DFT results

trigonal Y$_{2}$ZrN$_{3}$ in P$\bar{3}$m1
functional: the RPA on formation and cohesion (on r2SCAN's orbitals)
remark: from hcp Zr
formation energy by the RPA: -1.90 eV per atom